DFT results

TiPd9Al2 (P4/mmm) / r2SCAN / bulk resistivity times mean free path along the axis where the product is largest: 20.7 ×10⁻¹⁶ Ω m²
double perovskite Sr₂LuIrO₆ / r2SCAN / bulk resistivity times mean free path along the axis where the product is largest: 41.9 ×10⁻¹⁶ Ω m² / transport spin polarization Pt: -100 %
TaPd₈ (I4/mmm) / r2SCAN / bulk resistivity times mean free path along the axis where the product is largest: 11.6 ×10⁻¹⁶ Ω m²
Sr₂In₃ (Cmce) / r2SCAN / bulk resistivity times mean free path along the axis where the product is largest: 48.5 ×10⁻¹⁶ Ω m²
SrCu4P2 (R-3m) / r2SCAN / bulk resistivity times mean free path along the axis where the product is largest: 39.4 ×10⁻¹⁶ Ω m²
TiV₁₄Cr (Cmmm) / r2SCAN / bulk resistivity times mean free path along the axis where the product is largest: 11.0 ×10⁻¹⁶ Ω m² / transport spin polarization Pt: 15 %
PuAgCd (P6̄m2) / r2SCAN / bulk resistivity times mean free path along the axis where the product is largest: 22.9 ×10⁻¹⁶ Ω m²
MnFe₅Ge₃ (P3̄1m) / r2SCAN / bulk resistivity times mean free path along the axis where the product is largest: 18.1 ×10⁻¹⁶ Ω m² / transport spin polarization Pt: 20 %
La₆As₅F (C2/m) / r2SCAN+rVV10 / bulk resistivity times mean free path along the axis where the product is largest: 32.7 ×10⁻¹⁶ Ω m²
V₃NiP₄ (Pm) / r2SCAN / bulk resistivity times mean free path along the axis where the product is largest: 42.4 ×10⁻¹⁶ Ω m² / transport spin polarization Pt: -28 %
Y₄NiPd (C2/c) / r2SCAN / bulk resistivity times mean free path along the axis where the product is largest: 32.6 ×10⁻¹⁶ Ω m²
BiScOsO₆ (P3̄1c) / r2SCAN / bulk resistivity times mean free path along the axis where the product is largest: 44.2 ×10⁻¹⁶ Ω m² / transport spin polarization Pt: 100 %
Ti₂Ta₃Ru (P6₃/mmc) / r2SCAN / bulk resistivity times mean free path along the axis where the product is largest: 46.8 ×10⁻¹⁶ Ω m²
RuRh2 (I4/mmm) / r2SCAN / bulk resistivity times mean free path along the axis where the product is largest: 6.89 ×10⁻¹⁶ Ω m²
Ni4PdPt3 (P4mm) / r2SCAN / bulk resistivity times mean free path along the axis where the product is largest: 12.9 ×10⁻¹⁶ Ω m² / transport spin polarization Pt: 41 %
V₄Ir₂CN (P3̄m1) / r2SCAN / bulk resistivity times mean free path along the axis where the product is largest: 17.7 ×10⁻¹⁶ Ω m²